First-principles data

Q: What does a calculation of effective masses (r²SCAN on HSE06's structure, without spin-orbit coupling) give for corundum-type Ta2Mg4O9 [P-3c1]?
A: The electron density-of-states effective mass is 1.35 m0, the hole DOS mass is 7.79 m0, the mean hole effective mass m_h* is 3.38 m0, the minimum interband spacing to the next-higher band over near-edge electron states is 0.22 eV, the effective electron mass m_n* in the direction of lowest mass is 1.05 m0 and the maximum directional electron effective mass is 1.73 m0.

Task: estimate the r²SCAN+U+rVV10, without spin-orbit coupling, at 300 K result for Ba2TiOF6 [Cc].
Answer: electron density-of-states effective mass 13.59 m0 and hole DOS mass 11.66 m0